| Compound | Space group | Theory | Result |
|---|---|---|---|
| KNO2 | Cm | PBEsol | unit-cell volume 147.4 Å³; number of atoms in the cell 8 |
| Pd₂Cu₃Ag₂ | Cm | SOGGA | unit-cell volume (14 atoms) 191.2 Å³ |
| Cu₄Al | P2₁3 | PET-OMAD-S (machine-learned potential) | unit-cell volume 241.7 Å³; number of atoms in the cell 20; volume per atom 12.08 Å³ |
| BaAs2O6 | P-31m | HSE06 | unit-cell volume (Z = 1) 120.9 Å³; volume per atom 13.43 Å³ |
| CrCo₅Al₄ | P4/mmm | r2SCAN | unit-cell volume (Z = 1) 113.8 Å³ |
| RuNiAl2 | P4/mmm | PBEsol | unit-cell volume 49.83 Å³; number of atoms in the cell 4 |
| Ga₅AlSb₆ | Cm | PBE | unit-cell volume 732.5 Å³; number of formula units Z 2 |
| TiZn₂Si | P4/mmm | PET-OMat-S (machine-learned potential) | unit-cell volume 57.58 Å³; number of atoms in the cell 4 |
| H₄SnNCl₃ | R3 | sX-LDA | unit-cell volume (hexagonal axes, Z = 3) 490.1 Å³ |
| CdZnTe₂ | P3m1 | PBEsol | unit-cell volume 124.0 Å³; number of formula units Z 1 |
| SiC₃ | I-42d | r2SCAN+rVV10 | unit-cell volume (16 atoms) 126.1 Å³ |
| CsLiZrF6 | P312 | PET-MAD-S 1.6+D3(BJ) (machine-learned potential) | unit-cell volume 163.9 Å³; number of atoms in the cell 9 |
| hexagonal WC | - | PBEsol | unit-cell volume (2 atoms) 20.58 Å³; volume per atom 10.29 Å³ |
| InGa2Te2 | R3m | LDA | unit-cell volume (hexagonal axes) 379.9 Å³; number of atoms in the cell 15 |
| Ba₄AuVO₆ | Cmcm | PBE+U | unit-cell volume 945.1 Å³; number of atoms in the cell 48 |
| KThIr₃Si₃ | P4/nmm | r2SCAN+rVV10 | unit-cell volume 340.3 Å³; number of atoms in the cell 16 |
| CuAgCdSnS4 | I-4 | GAM | unit-cell volume (16 atoms) 392.3 Å³ |
| Sc₃ZrCu₂ | P4/mmm | r2SCAN+D3(BJ)+SOC | unit-cell volume 112.7 Å³; number of atoms in the cell 6; volume per atom 18.78 Å³ |
| Cs₂RbBiH₆ | Fm-3m | PET-MAD-S 1.6 (machine-learned potential) | unit-cell volume 927.1 Å³; number of formula units Z 4 |
| L10 NiPt | P4/mmm | r2SCAN | unit-cell volume (Z = 1) 26.24 Å³ |
| AlNbC2 | P-6m2 | PBEsol | unit-cell volume (4 atoms) 42.41 Å³ |
| NaAl₅Ge | I4/mmm | r2SCAN+rVV10 | unit-cell volume 501.8 Å³; number of formula units Z 4 |
| GaAlAsSb | Pmm2 | r2SCAN | unit-cell volume 206.4 Å³; number of atoms in the cell 8 |
| ZrTcAs | P-62m | r2SCAN | unit-cell volume 149.8 Å³; number of formula units Z 3 |
| Ba3Au2In7 | R-3m | PBEsol | unit-cell volume (hexagonal axes) 980.6 Å³; number of formula units Z 3; volume per atom 27.24 Å³ |
| Hf2CuAuGa2 | P3m1 | r2SCAN | unit-cell volume (6 atoms) 103.0 Å³ |
| AgZnGaSe₃ | Cm | PET-MAD-S 1.6 (machine-learned potential) | unit-cell volume (12 atoms) 290.0 Å³ |
| ScCoC₂ | Amm2 | PBEsol | unit-cell volume (Z = 2) 81.83 Å³; volume per atom 10.23 Å³ |
| La₃GaC | Pm-3m | r2SCAN | unit-cell volume (Z = 1) 139.5 Å³ |
| CdIn₅Sn₂O₁₂ | R3 | r2SCAN | unit-cell volume (hexagonal axes) 774.0 Å³; number of formula units Z 3 |
| Ni₂Ir | Cmcm | r2SCAN | unit-cell volume (12 atoms) 142.9 Å³ |
| Mg₃RuPd₂In₃ | P-62m | HISS | unit-cell volume 166.4 Å³; number of formula units Z 1 |